Formula	Space group	Functional	Total magnetization [μB per formula unit]
Ni₃Zn	No. 221	r2SCAN	1.46
CsSb₂S₄	No. 2	r2SCAN	0.00